Simulation summary

Hf₃AlB₈ [P6/mmm] / r2SCAN / interband ε2 (0.5 eV) 29 / interband ε2 (0.75 eV) 34 / interband ε2 (1 eV) 33 / interband ε2 (1.25 eV) 27 / interband ε2 (1.5 eV) 24 / interband ε2 (2 eV) 19
Ag₃Ge [P6₃/mmc] / PBEsol / volume 16.8 Å³/atom